Ca1 Co2 F8 Zn1 in Cmmm | r2SCAN+U | elastic constant (C44) 23.7 GPa | elastic constant (C55) 40.0 GPa | elastic constant (C66) 7.7 GPa
Ca1 Cd3 La2 in P4/mmm | DFT-HSE06 (remark: without LO-TO splitting) | top optical phonon 151 cm-1
Dy1 Pr1 Rb2 Te4 in P2/m | r2SCAN+rVV10 | mean electron mass 0.52 m_e
VCrC in Fdd2 | DFT-r2SCAN | nearest neighbours (Cr–C) 1.97 Å | nearest neighbours (V–C) 1.98 Å
ordered MoS$_{0.5}$SeTe$_{0.5}$ in R3m | HSE06+D3(BJ) | computed band gap 0.8 eV
Sc6 Se3 Sn1 in P2$_{1}$/m, Sn-119 Mossbauer data | DFT-r2SCAN | isomer shift against CaSnO3 or SnO2 (Sn) 1.76 mm/s | quadrupole splitting (Sn) 0.61 mm/s | field gradient Vzz (Sn) -7.19 ×10²¹ V/m²
BeSnP2 in I-42d | DFT-HSE06 | computed least direct gap 1.74 eV | computed band gap with spin-orbit coupling 1.59 eV
B1 Na1 O4 Si1 in P6$_{3}$ | r2SCAN shifted to the HSE06 gap | refractive index at long wavelengths 1.57 | electronic permittivity 2.46 | refractive index at 589 nm 1.58 | birefringence at long wavelengths 0.006 | birefringence at 589 nm 0.006 | Abbe number 92; vs experiment: B1 Na1 O4 Si1 (isometric): refractive index = 1.572 (at 589 nm)
elpasolite Cs$_{2}$NaErCl$_{6}$, Er interstitial | r2SCAN+rVV10 with HSE06 band edges (remark: 4f levels left out) | transition level above valence band (+1/0) 5.41 eV | transition level below conduction band (+1/0) 1.30 eV
Ca2 S4 Sc1 Y1 in P2/m | DFT-r2SCAN (remark: metallic, and in good metals electrons carry most of the heat) | bulk over shear modulus 1.47 | longitudinal sound speed 6.70 km/s | transverse sound speed 4.00 km/s | mean sound speed 4.43 km/s | Debye temperature 478 K | minimum lattice thermal conductivity 1.1 W/(m K)
Hf1 S1 Sb1 in C2/m | DFT-r2SCAN | elastic constant (C44) 15.1 GPa | elastic constant (C55) 24.6 GPa | elastic constant (C66) 54.0 GPa | elastic constant (C15) -3.6 GPa | elastic constant (C25) -6.3 GPa | elastic constant (C35) -7.4 GPa
Au1 Ca2 Sb1 in Fm$\bar{3}$m | r2SCAN+rVV10 | shear modulus 30.8 GPa | Young's modulus 77.0 GPa | Poisson ratio 0.25 | density 6.42 g/cm³ | hydrostatic bulk modulus 51.2 GPa | universal anisotropy index 0.36
Mg1 Ru5 V4 in P4/mmm | DFT-r2SCAN | volume 14 Å³/atom
Zr8Cu2FeNi in P422, +5.4% shear strain between [001] and [110] | DFT-r2SCAN | density of states within about 0.4 eV of the Fermi level 1.156 states/eV per atom | energy relative to the unstrained cell 4.067 meV/atom | shear stress 1.329 GPa
film of AuGa on CdSe(000$\bar{1}$) | r2SCAN with HSE06 band edges (remark: this method failed its lab check) | electron barrier -0.18 eV | hole barrier 1.59 eV
F-43m SiGe(110) on Fm-3m PbTe(110), fit 2 | r2SCAN+rVV10 with HSE06 band edges | valence offset (film less substrate) 0.413 eV | conduction offset (film less substrate) 1.04 eV